First-principles data

| Formula | Space group | Method | Heat of formation [eV atom⁻¹] |
|---|---|---|---|
| Er2Pt9Ga3 | I4/mmm | r2SCAN meta-GGA | -1.0 |